Simulation summary

Calculations on KLi6BiO6 (R-3m) with DFT-PBEsol yield a unit cell volume (hexagonal axes) of 448.2 Å³ and a number of formula units Z of 3.
With PET-OMat-S (machine-learned potential), we obtain for TaNbC (P3m1) a unit cell volume (Z = 1) of 42.41 Å³.
With PBE0, we obtain for Ba3BP3O12 (Ibca) a unit cell volume (152 atoms) of 2282 Å³.
With DFT-r2SCAN, we obtain for GdCo2Be2 (I4/mmm) a unit cell volume of 134.0 Å³ and a number of formula units Z of 2.
With r2SCAN+U, we obtain for CeCoInCl6 (Pc) a unit cell volume of 513.2 Å³ and a number of atoms in the cell of 18.
Calculations on Cs2ScF5 (P4/mmm) with DFT-r2SCAN yield a unit cell volume of 184.0 Å³, a number of formula units Z of 1 and a volume per atom of 23.00 Å³.
Calculations on L12 Pd3Sn (Pm-3m) with PBE+D3 yield a unit cell volume of 63.32 Å³, a number of atoms in the cell of 4 and a volume per atom of 15.83 Å³.
With rSCAN, we obtain for LaP2 (Fm-3m) a unit cell volume (Z = 4) of 317.5 Å³.
With DFT-r2SCAN, we obtain for K2Pb2Ge2O9 (Cmcm) a unit cell volume (60 atoms) of 938.4 Å³ and a volume per atom of 15.64 Å³.
With DFT-r2SCAN, we obtain for Zr2Co2Zn (Immm) a unit cell volume of 158.4 Å³ and a number of atoms in the cell of 10.
With DFT (LDA), we obtain for wurtzite MgS a unit cell volume (Z = 2) of 89.70 Å³.
With DFT-r2SCAN, we obtain for BaZr5N7 (Cmcm) a unit cell volume (Z = 4) of 709.8 Å³.
With DFT-PBEsol, we obtain for B2O3-II a unit cell volume of 149.6 Å³, a number of formula units Z of 4 and a volume per atom of 7.481 Å³.
With DFT-r2SCAN, we obtain for Mg2Ga2O3 (C2/m) a unit cell volume (Z = 20) of 1666 Å³.
With DFT-PBEsol, we obtain for Hf3Mn2Ir (P4/mmm) a unit cell volume of 94.59 Å³ and a number of atoms in the cell of 6.
Calculations on HfNbN (Cmmm) with r2SCAN+SOC yield a unit cell volume (Z = 4) of 173.5 Å³ and a volume per atom of 14.46 Å³.
With DFT-r2SCAN, we obtain for α-VIr (Cmmm) a unit cell volume (8 atoms) of 108.6 Å³ and a volume per atom of 13.57 Å³.
With DFT-r2SCAN, we obtain for CsGeI3 (R3m) a unit cell volume (hexagonal axes) of 668.6 Å³, a number of atoms in the cell of 15 and a volume per atom of 44.58 Å³.
With DFT-PBEsol, we obtain for Ga4Al3InAs6Sb2 (Cm) a unit cell volume of 799.9 Å³ and a number of formula units Z of 2.
With DFT (LDA), we obtain for TiTa3 (Fm-3m) a unit cell volume (16 atoms) of 269.2 Å³.
Calculations on Sr2HfTiO6 (Amm2) with DFT-r2SCAN yield a unit cell volume of 261.0 Å³, a number of formula units Z of 2 and a volume per atom of 13.05 Å³.
With DFT-HSE06, we obtain for Tl2NbSCl5 (I4mm) a unit cell volume of 514.4 Å³ and a number of atoms in the cell of 18.
Calculations on Ba2LuNbO6 (Fm-3m) with DFT-r2SCAN yield a unit cell volume of 589.7 Å³ and a number of formula units Z of 4.
Calculations on ScGaN2 (R-3m) with PET-OMAD-S+D3(BJ) (machine-learned potential) yield a unit cell volume (hexagonal axes) of 120.6 Å³ and a number of formula units Z of 3.
With DFT-r2SCAN, we obtain for BaPtSi3 (I4mm) a unit cell volume of 197.3 Å³, a number of formula units Z of 2 and a volume per atom of 19.73 Å³.
With PET-OMat-S (machine-learned potential), we obtain for Cd3Hg2S5 (I-4m2) a unit cell volume of 529.5 Å³ and a number of formula units Z of 2.
Calculations on Ta2Nb3P5 (C2/m) with DFT-r2SCAN yield a unit cell volume of 326.8 Å³ and a number of atoms in the cell of 20.
With r2SCAN+rVV10, we obtain for P2S7 (P-1) a unit cell volume of 429.3 Å³, a number of atoms in the cell of 18 and a volume per atom of 23.85 Å³.
Calculations on AlCr7O12 (P3) with r2SCAN+U yield a unit cell volume (40 atoms) of 382.0 Å³.
With DFT-PBE, we obtain for zinc-blende BP (F-43m) a unit cell volume (Z = 4) of 93.98 Å³.
Calculations on CeRu2Al5 (Immm) with DFT-PBE yield a unit cell volume of 283.0 Å³ and a number of formula units Z of 2.
Calculations on CuAu-ordered InGaSb2 with DFT (LDA) yield a unit cell volume (4 atoms) of 121.4 Å³.